| Formula | Space group | System | Theory | Remark | Result |
|---|---|---|---|---|---|
| YGaO3 | P63/mmc | electrons | r2SCAN + SOC | - | thermoelectric power (TEP) at 900 K with doping of 1e+18 per cubic centimetre -512 uV/K; thermoelectric power (TEP) at 900 K with doping of 1e+19 per cubic centimetre -317 uV/K; thermoelectric power (TEP) at 900 K with doping of 1e+20 per cubic centimetre -142 uV/K |
| chalcopyrite MgGeAs₂ | - | hole transport | HSE06 + SOC | - | thermoelectric power (TEP) at 900 K with doping of 1e+18 per cubic centimetre 632 uV/K; thermoelectric power (TEP) at 900 K with doping of 1e+19 per cubic centimetre 436 uV/K; thermoelectric power (TEP) at 900 K with doping of 1e+20 per cubic centimetre 257 uV/K; thermoelectric power (TEP) at 900 K with doping of 1e+21 per cubic centimetre 117 uV/K |
| 3R-Ta₂CS₂ | - | hole transport | r2SCAN + SOC | The undoped crystal's own electrons and holes change the coefficient by 10 μV/K or more up to 10²¹ per cm³ at 300 K, up to 10²¹ at 600 K and up to 10²¹ at 900 K, and the second set's often at heavier doping and lower temperature too. Those values, of which some even have their sign reversed, hang on the overlap, and on giving electrons and holes the same relaxation time. r2SCAN can close a real gap | thermoelectric power (TEP) at 900 K with doping of 1e+18 per cubic centimetre -22 uV/K; thermoelectric power (TEP) at 900 K with doping of 1e+19 per cubic centimetre -22 uV/K; thermoelectric power (TEP) at 900 K with doping of 1e+20 per cubic centimetre -22 uV/K; thermoelectric power (TEP) at 900 K with doping of 1e+21 per cubic centimetre -23 uV/K |
| In₂BaTe₄ | Cccm | hole transport | r2SCAN + SOC | The undoped crystal's own electrons and holes change the coefficient by 10 μV/K or more up to 10¹⁸ per cm³ at 900 K, and the second set's often at heavier doping and lower temperature too. Those values hang on the gap, and on giving electrons and holes the same relaxation time. r2SCAN usually makes a gap too narrow. HSE06 gives these bands a gap of 1.40 eV | thermoelectric power (TEP) at 900 K with doping of 1e+18 per cubic centimetre 648 uV/K; thermoelectric power (TEP) at 900 K with doping of 1e+19 per cubic centimetre 487 uV/K; thermoelectric power (TEP) at 900 K with doping of 1e+20 per cubic centimetre 291 uV/K; thermoelectric power (TEP) at 900 K with doping of 1e+21 per cubic centimetre 109 uV/K |
| ErLiGe | P6̄2m | conduction-band electrons | HSE06 | - | thermoelectric power (TEP) at 900 K with doping of 1e+18 per cubic centimetre -28 uV/K; thermoelectric power (TEP) at 900 K with doping of 1e+19 per cubic centimetre -31 uV/K; thermoelectric power (TEP) at 900 K with doping of 1e+20 per cubic centimetre -51 uV/K; thermoelectric power (TEP) at 900 K with doping of 1e+21 per cubic centimetre -41 uV/K |
| MoLa₂O₆ | I4̄2m | hole transport | r2SCAN + SOC | - | thermoelectric power (TEP) at 900 K with doping of 1e+18 per cubic centimetre 840 uV/K; thermoelectric power (TEP) at 900 K with doping of 1e+19 per cubic centimetre 642 uV/K; thermoelectric power (TEP) at 900 K with doping of 1e+20 per cubic centimetre 443 uV/K; thermoelectric power (TEP) at 900 K with doping of 1e+21 per cubic centimetre 244 uV/K |
| ZrZnSr₂S₅ | Cmc2₁ | hole transport | HSE06 + SOC | - | thermoelectric power (TEP) at 900 K with doping of 1e+18 per cubic centimetre 683 uV/K; thermoelectric power (TEP) at 900 K with doping of 1e+19 per cubic centimetre 485 uV/K; thermoelectric power (TEP) at 900 K with doping of 1e+20 per cubic centimetre 293 uV/K; thermoelectric power (TEP) at 900 K with doping of 1e+21 per cubic centimetre 130 uV/K |
| CoPSe | Pbca | electrons | HSE06 + SOC | - | thermoelectric power (TEP) at 900 K with doping of 1e+18 per cubic centimetre -738 uV/K; thermoelectric power (TEP) at 900 K with doping of 1e+19 per cubic centimetre -542 uV/K; thermoelectric power (TEP) at 900 K with doping of 1e+20 per cubic centimetre -350 uV/K; thermoelectric power (TEP) at 900 K with doping of 1e+21 per cubic centimetre -191 uV/K |
| TlCl₂ | I4₁/a | conduction-band electrons | HSE06 + SOC | - | thermoelectric power (TEP) at 900 K with doping of 1e+18 per cubic centimetre -736 uV/K; thermoelectric power (TEP) at 900 K with doping of 1e+19 per cubic centimetre -537 uV/K; thermoelectric power (TEP) at 900 K with doping of 1e+20 per cubic centimetre -339 uV/K; thermoelectric power (TEP) at 900 K with doping of 1e+21 per cubic centimetre -139 uV/K |
| AgRhF4 | P21/c | electrons | r2SCAN + SOC | The undoped crystal's own electrons and holes change the coefficient by 10 μV/K or more up to 10¹⁸ per cm³ at 600 K and up to 10¹⁹ at 900 K, and the second set's often at heavier doping and lower temperature too. Those values hang on the gap, and on giving electrons and holes the same relaxation time. r2SCAN usually makes a gap too narrow. HSE06 gives these bands a gap of 2.27 eV | thermoelectric power (TEP) at 900 K with doping of 1e+18 per cubic centimetre -15 uV/K; thermoelectric power (TEP) at 900 K with doping of 1e+19 per cubic centimetre -401 uV/K; thermoelectric power (TEP) at 900 K with doping of 1e+20 per cubic centimetre -404 uV/K; thermoelectric power (TEP) at 900 K with doping of 1e+21 per cubic centimetre -211 uV/K |
| HgS | P6₃/m | hole transport | HSE06 + SOC | - | thermoelectric power (TEP) at 900 K with doping of 1e+18 per cubic centimetre 330 uV/K; thermoelectric power (TEP) at 900 K with doping of 1e+19 per cubic centimetre 365 uV/K; thermoelectric power (TEP) at 900 K with doping of 1e+20 per cubic centimetre 182 uV/K; thermoelectric power (TEP) at 900 K with doping of 1e+21 per cubic centimetre 48 uV/K |
| RbGeBr₃ | Pna2₁ | hole transport | r2SCAN + SOC | - | thermoelectric power (TEP) at 900 K with doping of 1e+18 per cubic centimetre 507 uV/K; thermoelectric power (TEP) at 900 K with doping of 1e+19 per cubic centimetre 312 uV/K; thermoelectric power (TEP) at 900 K with doping of 1e+20 per cubic centimetre 142 uV/K |